Computed values

6H-BaRuO3, Ba-site Rb (Rb_Ba) (site 1 of 2), 1/6 substitution by optPBE-vdW -> energy of substitution 3.08 eV